DFT results

DFT (r2SCAN) gives SnAuSr$_{2}$ in P4/mmm, No. 123 a states at Fermi level with spin-orbit coupling of 0.46 per eV per atom.
PET-OMAD-S (machine-learned potential) predicts that ZnPb$_{3}$STe$_{3}$ in Amm2, No. 38 has a lowest optical phonon at the zone centre (negative if imaginary) of 31.53 cm⁻¹, a mean lattice thermal conductivity at 300 K of 0.842 W/(m K) and a mean lattice thermal conductivity at 300 K with a single isotope of each element of 0.847 W/(m K).
r2SCAN+rVV10 predicts that CsTmZnSe3 in Cmcm has a mean phonon frequency (Cs) of 59 cm-1, a mean phonon frequency (Tm) of 100 cm-1, a mean phonon frequency (Zn) of 145 cm-1 and a mean phonon frequency (Se) of 142 cm-1.
r2SCAN+rVV10 predicts that Sn$_{2}$MnTl$_{3}$Te$_{6}$ in C2/m, No. 12 has a sizes of spin moments (with spin-orbit coupling, Mn) of 4.28 μB and a net spin moment (with spin-orbit coupling) of 4.11 μB per formula unit.
MACE-MPA-0 (machine-learned potential) predicts that ordered IrPTe$_{0.75}$S$_{0.25}$ in R3, No. 146 has a lowest optical phonon at the zone centre (negative if imaginary) of 99.69 cm⁻¹.
PET-OMat-S+D3(BJ) (machine-learned potential) predicts that ZrS$_{3}$ in P2$_{1}$/m, No. 11 has a lowest optical phonon at the zone centre (negative if imaginary) of 73.78 cm⁻¹.
r2SCAN+D4 predicts that Ga$_{2}$Cd$_{2}$AuAgTe$_{6}$ in P1, No. 1 (remark: doubtful: so small a gap may close between the k-points) has a calculated band gap of 0.04 eV.
PET-MAD-S 1.6 (machine-learned potential) predicts that KBC in P6$_{3}$/mmc, No. 194 has a lowest optical phonon at the zone centre (negative if imaginary) of 114.4 cm⁻¹.
DFT (r2SCAN) predicts that Cu2Si in P-62m has a bulk modulus of 151 GPa.
hybrid DFT (HSE06) gives the (001) face of ordered Cd$_{0.5}$Zn$_{0.5}$S in I$\bar{4}$2d, No. 122 (Cd (out of CdZn) termination above 2 S, from the bulk band edges) a surface electron affinity of 3.43 eV.
hybrid DFT (HSE06) predicts that ordered In$_{0.5}$Ga$_{0.5}$P$_{0.5}$Sb$_{0.5}$ in R3m, No. 160 (uniaxially strained by -3% along [11$\bar{2}$0]) has a calculated band gap of 0.00 eV.
DFT (r2SCAN) predicts that Bi2Mo2O7(TeO3)2 in P-1 has a distance to the next valence band of 0.00 eV.
DFT (r2SCAN) gives the (11-1) surface of Pb2HfReO6 in C2/m (remark: perhaps lowered by a distortion) a surface energy of 0.97 J/m2.
r2SCAN+rVV10 predicts that a sheet of Ag2WSe4 in I-42m (2 layers) has a surface ionization energy of 5.37 eV.
DFT (r2SCAN) predicts that Sn$_{2}$Ni in P$\bar{1}$, No. 2 has an interband ε2 (3 eV) of 18 and an interband ε2 (5 eV) of 6.8.
r2SCAN+rVV10 gives ordered CaSn$_{0.5}$Ge$_{0.5}$Te$_{2}$ in Pm, No. 6 (NSP calculation) a calculated band gap of 0.87 eV.
r2SCAN shifted to the HSE06 gap gives Ce$_{4}$Si$_{3}$S$_{12}$ in R3c, No. 161 a refractive index at long wavelengths of 2.29, an electronic permittivity of 5.23, a refractive index at 589 nm of 2.36, a birefringence at long wavelengths of 0.018, a birefringence at 589 nm of 0.026 and a Abbe number of 22.
DFT (r2SCAN) predicts that SnTi$_{3}$O$_{8}$ in P2, No. 3 has an electron Frohlich coupling of 2.55, an electron polaron binding of 228 meV, an electron polaron mass of 3.1 m_e, a hole Frohlich coupling of 3.30 and a hole polaron binding of 298 meV.
DFT (r2SCAN) gives Rh$_{14}$MnMo in P4/mmm, No. 123 a states at the Fermi level per eV per atom of its element (Mo 4d) of 0.62, a states at the Fermi level per eV per atom of its element (Mn 3d) of 0.45 and a states at the Fermi level per eV per atom of its element (Rh 4d) of 1.13.
BEEF-vdW predicts that CoTeBr in Pmmn, No. 59 has a density of states within about 0.4 eV of the Fermi level of 0.806 states/eV per atom, a spin polarisation near the Fermi level of -7.40 % and a largest spin moment on one atom of 0.119 μB.
DFT (r2SCAN) predicts that CuNiLaSi$_{2}$ in P4/nmm, No. 129 has a nearest neighbours (Ni–Si) of 2.35 Å, a nearest neighbours (Cu–Si) of 2.45 Å and a nearest neighbours (La–Si) of 3.13 Å.
DFT (r2SCAN) gives Sc2ZrPt2 in P4/mbm a width of hyperbolic range of 0.00 eV and a mean interband ε2 from 800 to 2500 nm of 45.
r2SCAN+U predicts that škáchaite (CaCoC$_{2}$O$_{6}$) has a rms displacement at 298 K (Ca, c) of 0.087 Å, a rms displacement at 298 K (Ca, perpendicular to c) of 0.091 Å, a rms displacement at 298 K (Co, c) of 0.090 Å, a rms displacement at 298 K (Co, perpendicular to c) of 0.077 Å, a rms displacement at 298 K (C, c) of 0.088 Å and a rms displacement at 298 K (C, perpendicular to c) of 0.080 Å.
DFT (r2SCAN) predicts that NbZrGe$_{2}$Sb$_{2}$ in P4mm, No. 99 has an absorption of a small sphere in water (400 to 700 nm) of 7.2 μm²/μm³ and an absorption of a small sphere in water (700 to 1350 nm) of 3.6 μm²/μm³.